DFT-r2SCAN gives CrIr2Al8 (space group Immm) an electric field gradient Vzz at Cr of -2.62 ×10²¹ V/m², an EFG asymmetry (Cr) of 0.04, a size of the Cr NMR quadrupolar coupling CQ of 9.52 MHz and a position of the highest-frequency peak in the chromium NQR spectrum of 4.76 MHz.
r2SCAN+rVV10 gives C13H13Cl2CuN3OS (space group P-1) an electric field gradient Vzz at Cu of -11.0 ×10²¹ V/m², an EFG asymmetry (Cu) of 0.62, a size of the Cu NMR quadrupolar coupling CQ of 58.4 MHz, a position of the highest-frequency peak in the copper NQR spectrum of 31.0 MHz, an electric field gradient Vzz at O of 11.6 ×10²¹ V/m² and an EFG asymmetry (O) of 0.92.
DFT-r2SCAN predicts that KPtAgH6 (space group P312) has an electric field gradient Vzz at K of -1.06 ×10²¹ V/m², an EFG asymmetry (K) of 0.00, a size of the K NMR quadrupolar coupling CQ of 1.55 MHz, a position of the highest-frequency peak in the potassium NQR spectrum of 0.776 MHz, an electric field gradient Vzz at Ag of 16.2 ×10²¹ V/m² and an EFG asymmetry (Ag) of 0.00.
r2SCAN+U+rVV10 gives RbKFe2Cl8 (space group C2/m) an electric field gradient Vzz at Rb of -4.38 ×10²¹ V/m², an EFG asymmetry (Rb) of 0.57, a size of the Rb NMR quadrupolar coupling CQ of 14.1 MHz, a position of the highest-frequency peak in the rubidium NQR spectrum of 7.43 MHz, an electric field gradient Vzz at K of -1.77 ×10²¹ V/m² and an EFG asymmetry (K) of 0.39.
r2SCAN+U gives K2NaPu3O12 (space group R-3m) an electric field gradient Vzz at K of 0.153 ×10²¹ V/m², an EFG asymmetry (K) of 0.01, a size of the K NMR quadrupolar coupling CQ of 0.222 MHz, a position of the highest-frequency peak in the potassium NQR spectrum of 0.111 MHz, an electric field gradient Vzz at Na of 0.098 ×10²¹ V/m² and an EFG asymmetry (Na) of 0.00.
DFT-r2SCAN predicts that LiNb2O4 (space group Pnnm) has an electric field gradient Vzz at Li of -0.09 ×10²¹ V/m², an EFG asymmetry (Li) of 0.62, a size of the Li NMR quadrupolar coupling CQ of 0.089 MHz, a position of the highest-frequency peak in the lithium NQR spectrum of 0.047 MHz, an electric field gradient Vzz at Nb of 4.19 ×10²¹ V/m² and an EFG asymmetry (Nb) of 0.47.
DFT-r2SCAN gives Zr4FeAu (space group P4/mcc) an electric field gradient Vzz at Zr of 7.78 ×10²¹ V/m², an EFG asymmetry (Zr) of 0.41, a size of the Zr NMR quadrupolar coupling CQ of 33.1 MHz, a position of the highest-frequency peak in the zirconium NQR spectrum of 9.63 MHz, an electric field gradient Vzz at Fe of -3.32 ×10²¹ V/m² and an EFG asymmetry (Fe) of 0.00.
DFT-r2SCAN predicts that BaCa2MgSi2O8 (space group P-3) has an electric field gradient Vzz at Si of -2.64 ×10²¹ V/m² and an EFG asymmetry (Si) of 0.00.